Calculations on iron(III) iodide in R$\bar{3}$ with r2SCAN+rVV10 yield an angular deviation δθ from collinearity for the nearest twisted spin pair in the magnetic spiral of 84 °.